Computed values

Formula & Space group & Method & Result \\
\hline
spinel lithium orthomolybdate & - & PBE & net moment 0.00 μB/formula unit \\
barium chromate(V) (Ba$_{3}$Cr$_{2}$O$_{8}$) & C2 & r²SCAN+U & magnetic moment 2.00 μB/formula unit \\